First-principles data

Crystal & Space group & Method & Result & experiment \\
\hline
AgMnIrO6 & P-31c & r²SCAN & G-modulus 34.5 GPa; Young's modulus E 93.4 GPa; Poisson's ratio ν 0.35; mass density 7.34 g/cc; inverse volume compressibility 92.3 GPa; A^U 4.7 & - \\
La₃AuGe₃ & Imm2, no. 44 & r²SCAN & G-modulus 37.8 GPa; Young's modulus E 96.4 GPa; Poisson's ratio ν 0.28; mass density 7.58 g/cc; inverse volume compressibility 71.7 GPa; A^U 0.28 & - \\
NaBaAlWO6 & P63mc & r²SCAN & G-modulus 67 GPa; Young's modulus E 170 GPa & - \\
AgCuNiF₆ & P3̄1c, no. 163 & r2SCAN+U & G-modulus 19.8 GPa; Young's modulus E 54.4 GPa; Poisson's ratio ν 0.37; mass density 4.98 g/cc; inverse volume compressibility 64.4 GPa; A^U 0.63 & - \\
AgBO₂ & I4̄2d, no. 122 & r²SCAN & G-modulus 87.0 GPa; Young's modulus E 229 GPa; Poisson's ratio ν 0.32; mass density 6.79 g/cc; inverse volume compressibility 209 GPa; A^U 0.18 & - \\
Ni₆GaSi & P4/mmm, no. 123 & r²SCAN & G-modulus 109 GPa; Young's modulus E 280 GPa; Poisson's ratio ν 0.29; mass density 8.70 g/cc; inverse volume compressibility 220 GPa; A^U 0.42 & - \\
Gd3As2Te & P-3m1 & r²SCAN & G-modulus 47 GPa; Young's modulus E 117 GPa & - \\
Mn3Fe3Si2 & R3m & r²SCAN & G-modulus 44 GPa; Young's modulus E 120 GPa & - \\
tetragonal YOF & - & r²SCAN & G-modulus 56.9 GPa; Young's modulus E 150 GPa; Poisson's ratio ν 0.32; mass density 5.14 g/cc; inverse volume compressibility 136 GPa; A^U 1.7 & YOF (phase not stated): density = 5.18 g/cm³ \\
Zr₂AlSi & Amm2, no. 38 & r²SCAN & G-modulus 80 GPa; Young's modulus E 199 GPa & - \\
BaCa2MgSi2O8 & P-3m1 & r²SCAN & G-modulus 64.4 GPa; Young's modulus E 163 GPa; Poisson's ratio ν 0.27; mass density 4.09 g/cc; inverse volume compressibility 115 GPa; A^U 0.35 & - \\
Ba₂Mg₆Ge₃ & P6̄2m, no. 189 & r²SCAN & G-modulus 31 GPa; Young's modulus E 75 GPa & - \\
LiInO₂ & I4₁/amd, no. 141 & r²SCAN & G-modulus 61 GPa; Young's modulus E 155 GPa & - \\
Ba₂MnNbO₆ & C2/c, no. 15 & r2SCAN+U & G-modulus 85.0 GPa; Young's modulus E 213 GPa; Poisson's ratio ν 0.25; mass density 6.40 g/cc; inverse volume compressibility 142 GPa; A^U 0.21 & - \\
Sc₅Pd₄Cu & P4/mmm, no. 123 & r²SCAN & G-modulus 39.6 GPa; Young's modulus E 107 GPa; Poisson's ratio ν 0.35; mass density 6.70 g/cc; inverse volume compressibility 116 GPa; A^U 0.17 & - \\
Zr₃Al₄C₆ & R3̄m, no. 166 & r²SCAN & G-modulus 143 GPa; Young's modulus E 346 GPa; Poisson's ratio ν 0.21; mass density 4.76 g/cc; inverse volume compressibility 199 GPa; A^U 0.03 & - \\